Calculated properties

Task: estimate the r2SCAN with spin–orbit coupling result for Se₂S [#5].
Answer: intrinsic thermopower along the most conductive direction at 900 K 58 μV/K, undoped Seebeck coefficient along the second-best conducting direction at 900 K 92 μV/K and thermoelectric power of the undoped crystal along its least conducting principal axis at 900 K 301 μV/K

Task: estimate the r2SCAN with spin–orbit coupling result for Ba₂CaSnSe₄ [#10].
Answer: intrinsic thermopower along the most conductive direction at 900 K -582 μV/K, undoped Seebeck coefficient along the second-best conducting direction at 900 K -360 μV/K and thermoelectric power of the undoped crystal along its least conducting principal axis at 900 K -554 μV/K

Task: estimate the r2SCAN with spin–orbit coupling result for CdGeAsP [#24] (remark: The undoped crystal's own electrons and holes change the coefficient by 10 μV/K or more up to 10¹⁸ per cm³ at 900 K, and the second set's often at heavier doping and lower temperature too. Those values hang on the gap, and on giving electrons and holes the same relaxation time. r2SCAN usually makes a gap too narrow. HSE06 gives these bands a gap of 1.07 eV).
Answer: intrinsic thermopower at 600 K -379 μV/K and intrinsic thermopower at 900 K -254 μV/K

Task: estimate the r2SCAN with spin–orbit coupling result for Ba₂YGeS₅ [#36] (remark: The undoped crystal's own electrons and holes change the coefficient by 10 μV/K or more up to 10²¹ per cm³ at 300 K, up to 10²¹ at 600 K and up to 10²¹ at 900 K, and the second set's often at heavier doping and lower temperature too. Those values, of which some even have their sign reversed, hang on the overlap, and on giving electrons and holes the same relaxation time. r2SCAN can close a real gap. HSE06 gives these bands no gap).
Answer: Seebeck coefficient along a at zero doping and T = 300 K 1 μV/K, Seebeck coefficient along a at zero doping and T = 600 K 0 μV/K, Seebeck coefficient along a at zero doping and T = 900 K 0 μV/K, undoped thermopower at 300 K with ∇T along b -2 μV/K, undoped thermopower at 600 K with ∇T along b -6 μV/K and undoped thermopower at 900 K with ∇T along b -12 μV/K

Q: What does r2SCAN with spin–orbit coupling give for Ba₃Te₂S [#164]?
A: The intrinsic thermopower at 900 K is -524 μV/K.

Task: estimate the r2SCAN with spin–orbit coupling result for Y₂Ru₃Ge₅ [#72] (remark: The undoped crystal's own electrons and holes change the coefficient by 10 μV/K or more up to 10²⁰ per cm³ at 300 K, up to 10²¹ at 600 K and up to 10²¹ at 900 K, and the second set's often at heavier doping and lower temperature too. Those values hang on the overlap, and on giving electrons and holes the same relaxation time. HSE06 gives these bands no gap).
Answer: intrinsic Seebeck coefficient along the c axis at 300 K 10 μV/K, intrinsic Seebeck coefficient along the c axis at 600 K 10 μV/K and intrinsic Seebeck coefficient along the c axis at 900 K 7 μV/K

Task: estimate the HSE06 with spin–orbit coupling result for NbSe₂Cl₂ [#2].
Answer: intrinsic thermopower along the most conductive direction at 900 K -1070 μV/K, undoped Seebeck coefficient along the second-best conducting direction at 900 K 685 μV/K and thermoelectric power of the undoped crystal along its least conducting principal axis at 900 K 507 μV/K

Task: estimate the r2SCAN with spin–orbit coupling result for beta-MoGe₂ (remark: The undoped crystal's own electrons and holes change the coefficient by 10 μV/K or more up to 10²⁰ per cm³ at 300 K, up to 10²¹ at 600 K and up to 10²¹ at 900 K, and the second set's often at heavier doping and lower temperature too. Those values, of which some even have their sign reversed, hang on the overlap, and on giving electrons and holes the same relaxation time. HSE06 gives these bands no gap).
Answer: Seebeck coefficient along a at zero doping and T = 300 K 6 μV/K, Seebeck coefficient along a at zero doping and T = 600 K 13 μV/K, Seebeck coefficient along a at zero doping and T = 900 K 23 μV/K, intrinsic Seebeck coefficient along the c axis at 300 K -38 μV/K, intrinsic Seebeck coefficient along the c axis at 600 K -75 μV/K and intrinsic Seebeck coefficient along the c axis at 900 K -97 μV/K

Q: What does r2SCAN with spin–orbit coupling give for B₂AsP [#122]?
A: The intrinsic thermopower at 600 K is -116 μV/K and the intrinsic thermopower at 900 K is -46 μV/K.

Q: What does HSE06 with spin–orbit coupling give for Y₂Se₂S [#63]?
A: The intrinsic thermopower at 600 K is -48 μV/K and the intrinsic thermopower at 900 K is -70 μV/K.

Q: What does r2SCAN with spin–orbit coupling give for YCuMgSe₃ [#11] (remark: The undoped crystal's own electrons and holes change the coefficient by 10 μV/K or more up to 10¹⁸ per cm³ at 900 K, and the second set's often at heavier doping and lower temperature too. Those values hang on the gap, and on giving electrons and holes the same relaxation time. r2SCAN usually makes a gap too narrow)?
A: The intrinsic thermopower at 600 K is -315 μV/K and the intrinsic thermopower at 900 K is -248 μV/K.

Q: What does r2SCAN with spin–orbit coupling give for Ge₃As₂Se₆ [#166] (remark: The undoped crystal's own electrons and holes change the coefficient by 10 μV/K or more up to 10¹⁹ per cm³ at 600 K and up to 10²⁰ at 900 K, and the second set's often at heavier doping and lower temperature too. Those values hang on the gap, and on giving electrons and holes the same relaxation time. r2SCAN usually makes a gap too narrow. HSE06 gives these bands a gap of 0.54 eV)?
A: The intrinsic thermopower at 300 K is -16 μV/K, the intrinsic thermopower at 600 K is 19 μV/K and the intrinsic thermopower at 900 K is 23 μV/K.

Q: What does r2SCAN with spin–orbit coupling give for Ba3Te2Se [P-3m1]?
A: The intrinsic thermopower at 900 K is -495 μV/K.

Q: What does r2SCAN with spin–orbit coupling give for paracostibite (CoSbS) (remark: The undoped crystal's own electrons and holes change the coefficient by 10 μV/K or more up to 10¹⁹ per cm³ at 600 K and up to 10²⁰ at 900 K, and the second set's often at heavier doping and lower temperature too. Those values, of which some even have their sign reversed, hang on the gap, and on giving electrons and holes the same relaxation time. r2SCAN usually makes a gap too narrow. HSE06 gives these bands a gap of 1.32 eV)?
A: The intrinsic Seebeck coefficient along the c axis at 300 K is 736 μV/K, the intrinsic Seebeck coefficient along the c axis at 600 K is 220 μV/K and the intrinsic Seebeck coefficient along the c axis at 900 K is 57 μV/K.

Q: What does r2SCAN with spin–orbit coupling give for AgHg2InS4 [Cm] (remark: The undoped crystal's own electrons and holes change the coefficient by 10 μV/K or more up to 10¹⁹ per cm³ at 300 K, up to 10²⁰ at 600 K and up to 10²⁰ at 900 K, and the second set's often at heavier doping and lower temperature too. Those values, of which some even have their sign reversed, hang on the gap, and on giving electrons and holes the same relaxation time. r2SCAN usually makes a gap too narrow. HSE06 gives these bands a gap of 0.68 eV)?
A: The thermoelectric power of the undoped crystal along its least conducting principal axis at 300 K is -156 μV/K, the thermoelectric power of the undoped crystal along its least conducting principal axis at 600 K is -132 μV/K and the thermoelectric power of the undoped crystal along its least conducting principal axis at 900 K is -128 μV/K.

Q: What does r2SCAN with spin–orbit coupling give for ordered HgSe₀.₇₅S₀.₂₅ [#31] (remark: The undoped crystal's own electrons and holes change the coefficient by 10 μV/K or more up to 10¹⁹ per cm³ at 300 K, up to 10²⁰ at 600 K and up to 10²⁰ at 900 K, and the second set's often at heavier doping and lower temperature too. Those values, of which some even have their sign reversed, hang on the gap, and on giving electrons and holes the same relaxation time. r2SCAN usually makes a gap too narrow. HSE06 gives these bands a gap of 0.01 eV)?
A: The intrinsic Seebeck coefficient along the c axis at 300 K is -91 μV/K, the intrinsic Seebeck coefficient along the c axis at 600 K is -78 μV/K and the intrinsic Seebeck coefficient along the c axis at 900 K is -69 μV/K.

Q: What does r2SCAN with spin–orbit coupling give for Ba₃GeO [#62] (remark: The undoped crystal's own electrons and holes change the coefficient by 10 μV/K or more up to 10¹⁹ per cm³ at 600 K and up to 10²⁰ at 900 K, and the second set's often at heavier doping and lower temperature too. Those values hang on the gap, and on giving electrons and holes the same relaxation time. r2SCAN usually makes a gap too narrow. HSE06 gives these bands a gap of 0.57 eV)?
A: The intrinsic Seebeck coefficient along the c axis at 300 K is 453 μV/K, the intrinsic Seebeck coefficient along the c axis at 600 K is 228 μV/K and the intrinsic Seebeck coefficient along the c axis at 900 K is 134 μV/K.

Task: estimate the HSE06 with spin–orbit coupling result for HgGeSe [#12].
Answer: intrinsic thermopower along the most conductive direction at 300 K -18 μV/K, intrinsic thermopower along the most conductive direction at 600 K -34 μV/K, intrinsic thermopower along the most conductive direction at 900 K -46 μV/K, undoped Seebeck coefficient along the second-best conducting direction at 300 K -3 μV/K and undoped Seebeck coefficient along the second-best conducting direction at 900 K 1 μV/K

Task: estimate the HSE06 with spin–orbit coupling result for Hg2CdS3 [Cc].
Answer: intrinsic thermopower along the most conductive direction at 600 K -552 μV/K, intrinsic thermopower along the most conductive direction at 900 K -345 μV/K, undoped Seebeck coefficient along the second-best conducting direction at 600 K -550 μV/K, undoped Seebeck coefficient along the second-best conducting direction at 900 K -344 μV/K, thermoelectric power of the undoped crystal along its least conducting principal axis at 600 K -555 μV/K and thermoelectric power of the undoped crystal along its least conducting principal axis at 900 K -347 μV/K

Task: estimate the r2SCAN with spin–orbit coupling result for ZnGeAsP [#24] (remark: The undoped crystal's own electrons and holes change the coefficient by 10 μV/K or more up to 10¹⁸ per cm³ at 900 K, and the second set's often at heavier doping and lower temperature too. Those values hang on the gap, and on giving electrons and holes the same relaxation time. r2SCAN usually makes a gap too narrow. HSE06 gives these bands a gap of 1.60 eV).
Answer: Seebeck coefficient along a at zero doping and T = 600 K -274 μV/K, Seebeck coefficient along a at zero doping and T = 900 K -169 μV/K, undoped thermopower at 600 K with ∇T along b -302 μV/K, undoped thermopower at 900 K with ∇T along b -176 μV/K, intrinsic Seebeck coefficient along the c axis at 600 K -245 μV/K and intrinsic Seebeck coefficient along the c axis at 900 K -149 μV/K

Q: What does r2SCAN with spin–orbit coupling give for ZrAl3-type Pd₃Tl (remark: The undoped crystal's own electrons and holes change the coefficient by 10 μV/K or more up to 10²¹ per cm³ at 300 K, up to 10²¹ at 600 K and up to 10²¹ at 900 K, and the second set's often at heavier doping and lower temperature too. Those values, of which some even have their sign reversed, hang on the overlap, and on giving electrons and holes the same relaxation time)?
A: The Seebeck coefficient along a at zero doping and T = 300 K is 2 μV/K, the Seebeck coefficient along a at zero doping and T = 600 K is 0 μV/K, the Seebeck coefficient along a at zero doping and T = 900 K is -9 μV/K, the intrinsic Seebeck coefficient along the c axis at 300 K is 15 μV/K, the intrinsic Seebeck coefficient along the c axis at 600 K is 10 μV/K and the intrinsic Seebeck coefficient along the c axis at 900 K is -21 μV/K.

Task: estimate the HSE06 with spin–orbit coupling result for AsSe₂ [#12].
Answer: intrinsic thermopower along the most conductive direction at 600 K 80 μV/K, intrinsic thermopower along the most conductive direction at 900 K 52 μV/K, undoped Seebeck coefficient along the second-best conducting direction at 600 K 151 μV/K, undoped Seebeck coefficient along the second-best conducting direction at 900 K 128 μV/K, thermoelectric power of the undoped crystal along its least conducting principal axis at 600 K -971 μV/K and thermoelectric power of the undoped crystal along its least conducting principal axis at 900 K -652 μV/K

Task: estimate the HSE06 with spin–orbit coupling result for CdSe [P63mc].
Answer: intrinsic thermopower at 900 K -620 μV/K

Task: estimate the r2SCAN with spin–orbit coupling result for TaP [#109] (remark: The undoped crystal's own electrons and holes change the coefficient by 10 μV/K or more up to 10²⁰ per cm³ at 300 K, up to 10²⁰ at 600 K and up to 10²¹ at 900 K, and the second set's often at heavier doping and lower temperature too. Those values, of which some even have their sign reversed, hang on the overlap, and on giving electrons and holes the same relaxation time. r2SCAN can close a real gap. HSE06 gives these bands no gap).
Answer: intrinsic thermopower at 300 K -12 μV/K, intrinsic thermopower at 600 K -20 μV/K and intrinsic thermopower at 900 K -22 μV/K

Task: estimate the r2SCAN with spin–orbit coupling result for Ag9GaS6 [P1] (remark: The undoped crystal's own electrons and holes change the coefficient by 10 μV/K or more up to 10¹⁹ per cm³ at 600 K and up to 10²⁰ at 900 K, and the second set's often at heavier doping and lower temperature too. Those values, of which some even have their sign reversed, hang on the gap, and on giving electrons and holes the same relaxation time. r2SCAN usually makes a gap too narrow. HSE06 gives these bands a gap of 0.89 eV).
Answer: intrinsic thermopower along the most conductive direction at 300 K -483 μV/K, intrinsic thermopower along the most conductive direction at 600 K -265 μV/K, intrinsic thermopower along the most conductive direction at 900 K -195 μV/K, undoped Seebeck coefficient along the second-best conducting direction at 300 K -497 μV/K, undoped Seebeck coefficient along the second-best conducting direction at 600 K -255 μV/K and undoped Seebeck coefficient along the second-best conducting direction at 900 K -183 μV/K

Task: estimate the HSE06 with spin–orbit coupling result for MgPtAu₂O₄ [#10].
Answer: intrinsic thermopower at 600 K 166 μV/K and intrinsic thermopower at 900 K 92 μV/K

Task: estimate the hybrid DFT (HSE06) result for Dy₂NiAs₂ [#194].
Answer: Seebeck coefficient along a at zero doping and T = 300 K -10 μV/K, Seebeck coefficient along a at zero doping and T = 600 K -18 μV/K, Seebeck coefficient along a at zero doping and T = 900 K -20 μV/K, intrinsic Seebeck coefficient along the c axis at 300 K -13 μV/K, intrinsic Seebeck coefficient along the c axis at 600 K -31 μV/K and intrinsic Seebeck coefficient along the c axis at 900 K -49 μV/K

Task: estimate the r2SCAN with spin–orbit coupling result for Hg₂GeSe₄ [#82] (remark: The undoped crystal's own electrons and holes change the coefficient by 10 μV/K or more up to 10¹⁹ per cm³ at 900 K, and the second set's often at heavier doping and lower temperature too. Those values hang on the gap, and on giving electrons and holes the same relaxation time. r2SCAN usually makes a gap too narrow. HSE06 gives these bands a gap of 1.14 eV).
Answer: intrinsic thermopower at 600 K -449 μV/K and intrinsic thermopower at 900 K -299 μV/K

Q: What does r2SCAN with spin–orbit coupling give for AgSnAsTe3 [P21/m] (remark: The undoped crystal's own electrons and holes change the coefficient by 10 μV/K or more up to 10¹⁹ per cm³ at 600 K and up to 10²⁰ at 900 K, and the second set's often at heavier doping and lower temperature too. Those values, of which some even have their sign reversed, hang on the gap, and on giving electrons and holes the same relaxation time. r2SCAN usually makes a gap too narrow. HSE06 gives these bands a gap of 0.54 eV)?
A: The intrinsic thermopower at 300 K is -70 μV/K, the intrinsic thermopower at 600 K is -102 μV/K and the intrinsic thermopower at 900 K is -106 μV/K.

Task: estimate the r2SCAN with spin–orbit coupling result for Cu2CdSnTe4 [I-42m] (remark: The undoped crystal's own electrons and holes change the coefficient by 10 μV/K or more up to 10¹⁹ per cm³ at 300 K, up to 10²⁰ at 600 K and up to 10²⁰ at 900 K, and the second set's often at heavier doping and lower temperature too. Those values, of which some even have their sign reversed, hang on the gap, and on giving electrons and holes the same relaxation time. r2SCAN usually makes a gap too narrow. HSE06 gives these bands a gap of 0.51 eV).
Answer: intrinsic thermopower at 300 K -84 μV/K, intrinsic thermopower at 600 K -60 μV/K and intrinsic thermopower at 900 K -42 μV/K

Task: estimate the r2SCAN with spin–orbit coupling result for C7H9N2NaO6 [P-1] (remark: The undoped crystal's own electrons and holes change the coefficient by 10 μV/K or more up to 10¹⁸ per cm³ at 900 K, and the second set's often at heavier doping and lower temperature too. Those values hang on the gap, and on giving electrons and holes the same relaxation time. r2SCAN usually makes a gap too narrow. HSE06 gives these bands a gap of 2.17 eV; The holes are so heavy that they may hop rather than move in bands, which the calculation assumes).
Answer: intrinsic thermopower at 900 K 733 μV/K

Task: estimate the HSE06 with spin–orbit coupling result for BaSrAg2As2 [P-3m1].
Answer: Seebeck coefficient along a at zero doping and T = 300 K -177 μV/K, Seebeck coefficient along a at zero doping and T = 600 K 114 μV/K, Seebeck coefficient along a at zero doping and T = 900 K 114 μV/K, intrinsic Seebeck coefficient along the c axis at 300 K -355 μV/K, intrinsic Seebeck coefficient along the c axis at 600 K 263 μV/K and intrinsic Seebeck coefficient along the c axis at 900 K 252 μV/K